Computed values

| compound | space group | theory | result |
|---|---|---|---|
| MgCu2-type Al<sub>2</sub>Sc | - | DFT (PBEsol) | unit cell volume 426.9 Å³; number of formula units Z 8 |
| CCuNi<sub>3</sub> | Pm-3m | r2SCAN meta-GGA | unit cell volume 51.05 Å³; number of formula units Z 1 |
| SnFBr | P4/nmm | HSE06 hybrid DFT | unit cell volume (6 atoms) 138.1 Å³ |
| Eu2Pd4CuAu | P4/mmm | r2SCAN meta-GGA | unit cell volume 143.9 Å³; number of atoms in the cell 8 |
| Ba<sub>2</sub>CoO<sub>7</sub>Si<sub>2</sub> | C2/c | r²SCAN+U | unit cell volume (Z = 4) 718.6 Å³ |
| CaMg | Pm-3m | DFT (PBE) | unit cell volume (Z = 1) 62.40 Å³; volume per atom 31.20 Å³ |
| Ca<sub>6</sub>CdNiSn | Immm | r2SCAN meta-GGA | unit cell volume (36 atoms) 1093 Å³ |
| F<sub>5</sub>GaNi | I-42d | r²SCAN+U | unit cell volume 617.7 Å³; number of atoms in the cell 56 |
| BaO<sub>6</sub>V<sub>2</sub> | C222 | r²SCAN+rVV10 | unit cell volume 835.9 Å³; number of atoms in the cell 54 |
| Ag<sub>5</sub>Cl<sub>12</sub>In<sub>2</sub> | C2/m | HSEsol | unit cell volume 908.2 Å³; number of formula units Z 2; volume per atom 23.90 Å³ |
| BaHf4S8 | R-3m | r²SCAN+rVV10 | unit cell volume (hexagonal axes) 1013 Å³; number of formula units Z 3 |
| NO<sub>3</sub>Pa<sub>2</sub> | P-4m2 | r2SCAN meta-GGA | unit cell volume (6 atoms) 79.92 Å³ |
| SiC | P3m1 | revTPSS | unit cell volume 103.3 Å³; number of formula units Z 5 |
| CCa<sub>2</sub>O<sub>4</sub> | Fddd | r²SCAN+rVV10 | unit cell volume 636.7 Å³; number of formula units Z 8 |
| Ba2CrSbO6 | Fm-3m | PET-OMat-S (machine-learned potential) | unit cell volume (40 atoms) 548.2 Å³ |
| In<sub>3</sub>Ir<sub>2</sub>RuSc<sub>3</sub> | P-62m | DFT (PBEsol) | unit cell volume 162.7 Å³; number of atoms in the cell 9; volume per atom 18.08 Å³ |